We ran SevenNet-0 (machine-learned potential) on Mg2Au10AlGa (space group P-4m2) and found that its volume of the conventional unit cell is 265.0 Å³ and its number of formula units Z is 1.